- baddeleyite-type hafnium dioxide, hafnium-site tungsten neighboring hafnium-site zirconium (W_Hf–Zr_Hf): HSE06 E_bind (Fermi level at the host's own trapped hole's level, positive means attraction) 0.02 eV, E_bind (E_F at midgap, positive means attraction) 0.01 eV, E_bind (neutral defects, positive means attraction) 0.01 eV